Compound  Symmetry  Case  Functional  Remark  Result
monoclinic ordered CaSe0.2S0.8  C2/m, monoclinic  electron carriers  r2SCAN+SOC  -  Seebeck coefficient (1e+18 cm⁻³ doping, 300 K) -502 uV/K; Seebeck coefficient (1e+19 cm⁻³ doping, 300 K) -306 uV/K; Seebeck coefficient (1e+20 cm⁻³ doping, 300 K) -129 uV/K; Seebeck coefficient (1e+21 cm⁻³ doping, 300 K) -35 uV/K
monoclinic NaMgBO3  C2/c, monoclinic  electron carriers  r2SCAN+SOC  -  Seebeck coefficient (1e+18 cm⁻³ doping, 300 K) -399 uV/K; Seebeck coefficient (1e+19 cm⁻³ doping, 300 K) -209 uV/K; Seebeck coefficient (1e+20 cm⁻³ doping, 300 K) -66 uV/K
CoP3 skutterudite  -  free holes  r2SCAN+SOC  The undoped crystal's own electrons and holes change the coefficient by 10 μV/K or more up to 10¹⁹ per cm³ at 300 K, up to 10¹⁹ at 600 K and up to 10²⁰ at 900 K, and the second set's often at heavier doping and lower temperature too. Those values hang on the overlap, and on giving electrons and holes the same relaxation time. r2SCAN can close a real gap. HSE06 gives these bands a gap of 0.17 eV  Seebeck coefficient (1e+18 cm⁻³ doping, 300 K) 0 uV/K; Seebeck coefficient (1e+19 cm⁻³ doping, 300 K) 23 uV/K; Seebeck coefficient (1e+20 cm⁻³ doping, 300 K) 28 uV/K
rhombohedral Au3SbS3  R3c, rhombohedral  free holes  r2SCAN+SOC  -  Seebeck coefficient (1e+18 cm⁻³ doping, 300 K) 466 uV/K; Seebeck coefficient (1e+19 cm⁻³ doping, 300 K) 272 uV/K; Seebeck coefficient (1e+20 cm⁻³ doping, 300 K) 114 uV/K; Seebeck coefficient (1e+21 cm⁻³ doping, 300 K) 61 uV/K
perovskite RbCaH3  -  free holes  HSE06+SOC  -  Seebeck coefficient (1e+18 cm⁻³ doping, 300 K) 774 uV/K; Seebeck coefficient (1e+19 cm⁻³ doping, 300 K) 576 uV/K; Seebeck coefficient (1e+20 cm⁻³ doping, 300 K) 379 uV/K; Seebeck coefficient (1e+21 cm⁻³ doping, 300 K) 193 uV/K
monoclinic Ca4SiN4  P21/c, monoclinic  electron carriers  r2SCAN+SOC  -  Seebeck coefficient (1e+18 cm⁻³ doping, 300 K) -415 uV/K; Seebeck coefficient (1e+19 cm⁻³ doping, 300 K) -224 uV/K; Seebeck coefficient (1e+20 cm⁻³ doping, 300 K) -77 uV/K
CuAu-I ordered InGaAs2  P-4m2  holes  r2SCAN+SOC  The undoped crystal's own electrons and holes change the coefficient by 10 μV/K or more up to 10¹⁸ per cm³ at 600 K and up to 10¹⁹ at 900 K, and the second set's often at heavier doping and lower temperature too. Those values, of which some even have their sign reversed, hang on the gap, and on giving electrons and holes the same relaxation time. r2SCAN usually makes a gap too narrow. HSE06 gives these bands a gap of 0.59 eV  Seebeck coefficient (1e+18 cm⁻³ doping, 300 K) 379 uV/K; Seebeck coefficient (1e+19 cm⁻³ doping, 300 K) 222 uV/K; Seebeck coefficient (1e+20 cm⁻³ doping, 300 K) 101 uV/K; Seebeck coefficient (1e+21 cm⁻³ doping, 300 K) 38 uV/K
SrCaTi2O6  Pmc21  electrons  HSE06+SOC  -  Seebeck coefficient (1e+18 cm⁻³ doping, 300 K) -552 uV/K; Seebeck coefficient (1e+19 cm⁻³ doping, 300 K) -360 uV/K; Seebeck coefficient (1e+20 cm⁻³ doping, 300 K) -205 uV/K; Seebeck coefficient (1e+21 cm⁻³ doping, 300 K) -96 uV/K
tetragonal CuIn2AsS2  I-4m2, tetragonal  electron carriers  HSE06+SOC  -  Seebeck coefficient (1e+18 cm⁻³ doping, 300 K) -198 uV/K; Seebeck coefficient (1e+19 cm⁻³ doping, 300 K) -63 uV/K
cubic Ba2GaTaO6  Fm-3m, cubic  free holes  r2SCAN+SOC  -  Seebeck coefficient (1e+18 cm⁻³ doping, 300 K) 745 uV/K; Seebeck coefficient (1e+19 cm⁻³ doping, 300 K) 547 uV/K; Seebeck coefficient (1e+20 cm⁻³ doping, 300 K) 351 uV/K; Seebeck coefficient (1e+21 cm⁻³ doping, 300 K) 165 uV/K
9R perovskite BaSiO3  -  electron carriers  HSE06+SOC  -  Seebeck coefficient (1e+18 cm⁻³ doping, 300 K) -384 uV/K; Seebeck coefficient (1e+19 cm⁻³ doping, 300 K) -196 uV/K; Seebeck coefficient (1e+20 cm⁻³ doping, 300 K) -61 uV/K
orthorhombic Y2S3  Pnma, orthorhombic  free holes  r2SCAN+SOC  The undoped crystal's own electrons and holes change the coefficient by 10 μV/K or more up to 10¹⁸ per cm³ at 900 K, and the second set's often at heavier doping and lower temperature too. Those values hang on the gap, and on giving electrons and holes the same relaxation time. r2SCAN usually makes a gap too narrow. HSE06 gives these bands a gap of 1.44 eV  Seebeck coefficient (1e+18 cm⁻³ doping, 300 K) 475 uV/K; Seebeck coefficient (1e+19 cm⁻³ doping, 300 K) 282 uV/K; Seebeck coefficient (1e+20 cm⁻³ doping, 300 K) 131 uV/K
tetragonal LiRh2Si2  P4/mbm, tetragonal  free holes  r2SCAN+SOC  The undoped crystal's own electrons and holes change the coefficient by 10 μV/K or more up to 10²¹ per cm³ at 300 K, up to 10²¹ at 600 K and up to 10²¹ at 900 K, and the second set's often at heavier doping and lower temperature too. Those values hang on the overlap, and on giving electrons and holes the same relaxation time. HSE06 gives these bands no gap  Seebeck coefficient (1e+18 cm⁻³ doping, 300 K) 4 uV/K; Seebeck coefficient (1e+19 cm⁻³ doping, 300 K) 4 uV/K; Seebeck coefficient (1e+20 cm⁻³ doping, 300 K) 4 uV/K; Seebeck coefficient (1e+21 cm⁻³ doping, 300 K) 4 uV/K